Computed values

Compound & Symmetry & Case & Theory & Volume [Å³/atom] \\
\hline
BaAgZn$_{2}$ & R3m & - & r²SCAN+SOC & 25.6 \\
InAl3AsSb3 & R3m & - & r2SCAN & 29.2 \\
Pt$_{7}$Ni$_{5}$ & Pmm2 & +2% biaxial strain in the (010) plane & r2SCAN & 14.0 \\
CaO7Si2Sn & C2 & - & r²SCAN+D3(BJ) & 11.9 \\
K5Eu3Cl12 & P-62m & - & r²SCAN+rVV10 & 29.7 \\
W3Si4O8S6 & P-62m & - & r²SCAN+rVV10 & 15.9 \\
ZrSc$_{3}$In$_{2}$Al$_{2}$ & I4mm & - & MS-B86bl & 21.0 \\
Sc6IrTeSe & P-62c & - & r2SCAN & 21.2 \\